DFT results

When CdHg3O4 (Pm) is calculated with LDA, the unit cell volume (8 atoms) is 118.4 Å³. We ran SevenNet-l3i5 (machine-learned potential) on SrCdAl4 (Cmmm) and found that its conventional cell volume is 274.8 Å³ and its number of atoms in the cell is 12. We ran r2SCAN on Y2MnAl3 (P6_3/mmc) and found that its unit cell volume is 241.6 Å³ and its number of atoms in the cell is 12. We ran PBEsol on Cs2TaNbO6 (Fm-3m) and found that its conventional cell volume (40 atoms) is 550.7 Å³. When molybdenum digermanide (P6_222) is calculated with SCAN, the volume of the unit cell is 133.9 Å³, the number of atoms in the cell is 9 and the volume per atom is 14.88 Å³. When YNi2B2C (I4/mmm) is calculated with CHGNet 0.3.0 (machine-learned potential), the unit cell volume (Z = 2) is 130.3 Å³ and the volume per atom is 10.86 Å³. When MnSn2TaO8 (Cmmm) is calculated with r2SCAN, the unit cell volume (Z = 2) is 277.4 Å³. We ran r²SCAN+rVV10 on Na3Zn4InF12 (Im-3) and found that its unit cell volume is 484.4 Å³ and its number of atoms in the cell is 40. We ran PET-OMAD-S (machine-learned potential) on CsKAuP (P2_1/m) and found that its volume of the unit cell (Z = 2) is 242.6 Å³. When Ge5Si2C5 (Pm) is calculated with PBE+D3(BJ), the unit cell volume (Z = 1) is 159.0 Å³. We ran r²SCAN+D3 on RbC8 (Fddd) and found that its conventional cell volume (Z = 8) is 948.2 Å³. When LiNb6O12 (C2/c) is calculated with r²SCANh, the unit cell volume (Z = 8) is 1710 Å³ and the volume per atom is 11.25 Å³. When CSi3 (P3m1) is calculated with HSE06, the cell volume is 176.2 Å³, the number of atoms in the cell is 12 and the volume per atom is 14.68 Å³. We ran OFR2 on BaLaGa2O6 (Fm-3m) and found that its unit cell volume (Z = 4) is 482.5 Å³ and its volume per atom is 12.06 Å³. We ran r2SCAN on BiSiAsO5 (Cc) and found that its cell volume V is 447.0 Å³, its number of atoms in the cell is 32 and its volume per atom is 13.97 Å³. When Nb2W4Mo3 (P-3m1) is calculated with r2SCAN, the unit cell volume is 145.9 Å³ and the number of atoms in the cell is 9. We ran PBEsol on BaNbP2 (R-3m) and found that its unit cell volume (hexagonal axes) is 259.1 Å³ and its number of atoms in the cell is 12. We ran SevenNet-l3i5 (machine-learned potential) on Ti2GeO6 (C222) and found that its unit-cell volume is 346.0 Å³ and its number of formula units Z is 2. When FePdNi2B2 (Fmm2) is calculated with r2SCAN, the unit cell volume is 231.4 Å³ and the number of formula units Z is 4. When IrO2 (P42/mnm) is calculated with rev-vdW-DF2, the cell volume V (Z = 2) is 64.20 Å³ and the volume per atom is 10.70 Å³. We ran vdW-DF-cx on LiHf2N3 (P-3m1) and found that its volume of the conventional unit cell (Z = 1) is 68.47 Å³ and its volume per atom is 11.41 Å³. We ran PBEsol on ZrTiSn2Se2 (P4mm) and found that its unit-cell volume is 123.5 Å³ and its number of atoms in the cell is 6. We ran r2SCAN on BaSrScOsO6 (F-43m) and found that its unit cell volume (Z = 4) is 528.8 Å³. We ran rVV10 on TiSnSe4 (Pmn2_1) and found that its cell volume is 302.5 Å³ and its number of formula units Z is 2. When BaSrLa2V2O8 (Amm2) is calculated with r2SCAN, the volume of the unit cell is 387.9 Å³ and the number of atoms in the cell is 28. We ran r²SCAN+U on Li2MnCl4 (Imma) and found that its volume of the unit cell (Z = 4) is 576.8 Å³. When Sr8Mo6O21 (P1) is calculated with r2SCAN, the unit cell volume (Z = 1) is 464.4 Å³. When Cs2SiS3 (C2/m) is calculated with r²SCAN+rVV10, the unit cell volume (24 atoms) is 779.5 Å³. We ran HSE06 on ordered Zn0.75Cd0.25Se (Amm2) and found that its unit cell volume is 413.3 Å³ and its number of atoms in the cell is 16. When MoZrNbN2 (R3m) is calculated with PBEsol, the unit-cell volume (hexagonal axes) is 184.9 Å³ and the number of atoms in the cell is 15. We ran LDA on Ba2SrCaO4 (P4/mmm) and found that its unit cell volume (8 atoms) is 143.1 Å³ and its volume per atom is 17.89 Å³. When HgAu2GeTe2Se2 (C2) is calculated with HSE06+D3, the cell volume V (16 atoms) is 419.4 Å³.